| crystal | space group | theory | formation energy from the elements [eV/atom] |
|---|---|---|---|
| CsRb₂Na₃I₆ | C2/m, #12 | r²SCAN+rVV10 | -1.57 |